compound  symmetry  functional  result
LuSCl  Pmmn, no. 59  r2SCAN+D4  cell volume 153.2 Å³; number of atoms in the cell 6
bismuth selenide iodide  Pnma, no. 62  r2SCAN+rVV10  volume of the conventional unit cell (12 atoms) 396.2 Å³